{"compound": "WAl5", "space_group": "P6_322", "method": "PET-MAD-S 1.6 (machine-learned potential)", "unit cell volume (12 atoms) [Å³]": 180.9}
{"compound": "Co3NiCu3", "space_group": "Imm2", "method": "PET-OMat-S (machine-learned potential)", "volume of the unit cell (14 atoms) [Å³]": 157.3}
{"compound": "C18H15NO2", "space_group": "P-1", "method": "r²SCAN+rVV10", "cell volume V (Z = 2) [Å³]": 650.2}
{"compound": "MoCu2Al", "space_group": "Cmmm", "method": "r²SCAN+rVV10", "unit cell volume (8 atoms) [Å³]": 103.7}